DFT results

At the r²SCAN level, ErPdAl in P-62m shows a plasma frequency of 4.48 eV, a rms Fermi velocity of 4.97 ×10⁵ m/s, a resistivity times mean free path of 13.0 ×10⁻¹⁶ Ω m², a lowest plasma frequency of 3.75 eV, a highest plasma frequency of 5.67 eV and a resistivity times mean free path along best axis of 8.33 ×10⁻¹⁶ Ω m².

At the optPBE-vdW level, Zn₂SbFe₃O₈ in R-3m, No. 166 shows a magnetic moment of 0.93 μB per atom.